Computed values

According to HSE, Li2SiF6 [P42/m] has a magnetic moment of 0.00 μB/formula unit.
At the HSEsol level, Ga3Np [P4/mmm] (remark: not the ground state) shows a net magnetic moment of 0.00 μB/formula unit.